Compound & Space group & Method & min. V–1NN distance [angstrom] & Longest V–X distance (X = first-shell neighbor) [angstrom] \\
\hline
V$_3$Ba$_2$O$_9$ & P2$_1$ & r2SCAN & 1.648 & 1.832 \\